Simulation summary

According to DFT-r2SCAN, MnTl2Te3O12 in R-3m has a distance to the next valence band of its spin of 0.00 eV. At the r²SCAN+U level, Ni2ZnSrF8 in Cmmm shows a distance to the next valence band of its spin of 0.00 eV. According to r²SCAN+U, Cr3AuO8 in C2/m has a distance to the next valence band of its spin of 0.18 eV. According to r²SCAN+U, NiNa3O3 in P-1 has a distance to the next valence band of its spin of 0.05 eV. According to DFT-r2SCAN, RuSrF6 in R-3m has a distance to the next valence band of its spin of 0.72 eV. At the r²SCAN+U level, V4Si4O13 in P-1 shows a distance to the next valence band of its spin of 0.13 eV. According to r²SCAN+rVV10, AuS2O6F2 in P-1 has a distance to the next valence band of its spin of 0.78 eV. According to r²SCAN+U, BaNi3V2O10H2 in R-3m has a distance to the next valence band of its spin of 0.14 eV. According to r²SCAN+U, CoBaTeO5 in C2/c has a distance to the next valence band of its spin of 0.00 eV. According to DFT-r2SCAN, Rb2O3H in Fmmm has a distance to the next valence band of its spin of 0.44 eV. According to r²SCAN+U+rVV10, TiGa2InBr6 in P-1 has a distance to the next valence band of its spin of 0.45 eV. At the r²SCAN+U level, Co2CrTi3P6O24 in R3 shows a distance to the next valence band of its spin of 1.97 eV and a distance to the valence top of the other spin of 2.58 eV.